DFT results

rev-vdW-DF2 predicts that W2AlGaS8 (tungsten aluminum gallium sulfide) (Cm) has a volume of the conventional unit cell (24 atoms) of 448.9 Å³.

PBEsol gives intermetallic Zr4AgAu3Zn4 (Imm2) a volume of the unit cell of 412.6 Å³, a number of atoms in the cell of 24 and a volume per atom of 17.19 Å³.

MEAM (force field) predicts that bcc Fe (Im-3m) has a unit cell volume (2 atoms) of 23.48 Å³.

HSE06 predicts that LaPdPt4 (Cmmm) has a volume of the conventional unit cell (Z = 2) of 222.7 Å³.

LDA gives Hg4 Mg1 S3 Te2 (R3m) a conventional cell volume (hexagonal axes) of 840.3 Å³ and a number of formula units Z of 3.

PBEsol predicts that LaPt4In (Cmmm) has a volume of the unit cell (Z = 2) of 229.6 Å³.

r2SCAN predicts that InGaO3 (indium gallium oxide) (P61) has a volume of the unit cell of 475.5 Å³, a number of formula units Z of 6 and a volume per atom of 15.85 Å³.

PBEsol predicts that pyrite-type PtSb2 has a unit cell volume of 269.5 Å³, a number of atoms in the cell of 12 and a volume per atom of 22.46 Å³.

PBEsol gives NiZnSi (Imma) a unit cell volume (Z = 4) of 164.2 Å³.

PBEsol predicts that Sr3Ni2O5 (Cmmm) (remark: doubtful) has a unit cell volume (20 atoms) of 267.3 Å³.

HSE06 gives ZnAl2SnAs4 (I-42m) a unit cell volume (16 atoms) of 386.1 Å³.

r2SCAN predicts that Ge5 Si3 (Pmm2) has a cell volume of 173.4 Å³ and a number of atoms in the cell of 8.

r2SCAN+rVV10 predicts that MgCdTe2 (magnesium cadmium telluride) (I-42d) has a unit cell volume of 543.5 Å³, a number of formula units Z of 4 and a volume per atom of 33.97 Å³.

r2SCAN+U+rVV10 predicts that RbCoIrCl6 (C2) has a volume of the unit cell of 487.8 Å³ and a number of formula units Z of 2.

SOGGA gives Cd4 S1 Se3 (Cmmm) a unit cell volume (16 atoms) of 343.1 Å³.

PBEsol gives Ta2NbSbO10 (Cm) a unit cell volume of 386.1 Å³, a number of atoms in the cell of 28 and a volume per atom of 13.79 Å³.

PET-OMat-S (machine-learned potential) gives InAl2BP4 (Pm) a unit cell volume of 311.9 Å³, a number of formula units Z of 2 and a volume per atom of 19.50 Å³.

GFN1-xTB (tight binding) predicts that As1 B4 N3 (P-6m2) (remark: doubtful: it relaxed to a cell whose proportions differ from the given one's by over 8%) has a unit-cell volume (8 atoms) of 84.06 Å³.

MS-B86bl predicts that Zr6PtSb2 (zirconium platinum antimonide) (P-62m) has a cell volume V of 196.9 Å³ and a number of formula units Z of 1.

r2SCAN gives intermetallic PrPt3Hg5 (Amm2) a volume of the unit cell (18 atoms) of 384.7 Å³.

SevenNet-l3i5 (machine-learned potential) gives intermetallic NiPd (Pm-3m) a unit cell volume of 26.88 Å³, a number of atoms in the cell of 2 and a volume per atom of 13.44 Å³.

r2SCAN predicts that TlIn4I5 (thallium indium iodide) (R-3m) has a unit-cell volume (hexagonal axes) of 1282 Å³, a number of formula units Z of 3 and a volume per atom of 42.72 Å³.

r2SCAN predicts that NaAgCdGeO4 (I-4) has a unit cell volume of 234.3 Å³ and a number of formula units Z of 2.

r2SCAN gives MnSn (P6/mmm) a unit cell volume (Z = 3) of 120.5 Å³.

revTPSS gives Br1 N3 Na2 (P4/mbm) a unit-cell volume (Z = 2) of 208.3 Å³ and a volume per atom of 17.36 Å³.

MACE-MPA-0 (machine-learned potential) predicts that Fe4RuCo4Ni (Pm) has a cell volume (Z = 1) of 118.4 Å³.

PET-OMat-S (machine-learned potential) predicts that Ir3Si2 (iridium silicide) (P-3m1) has a volume of the unit cell of 72.27 Å³, a number of formula units Z of 1 and a volume per atom of 14.45 Å³.

HSE06 predicts that TaAs (tantalum arsenide) (P-6m2) has a unit cell volume of 34.21 Å³, a number of formula units Z of 1 and a volume per atom of 17.10 Å³.

PET-MAD-S 1.6 (machine-learned potential) gives Ta2NbW3C4 (tantalum niobium tungsten carbide) (Pm) a cell volume V (10 atoms) of 121.4 Å³.

r2SCAN predicts that Ca2SbO3(OH)3 (Pmn21) has a unit cell volume of 256.8 Å³ and a number of formula units Z of 2.

PBEsol gives MoB2 (P63/mmc) a cell volume V (Z = 4) of 108.1 Å³.

r2SCAN gives Zr2FeH3 (zirconium iron hydride) (P63/mmc) a volume of the conventional unit cell (12 atoms) of 137.9 Å³.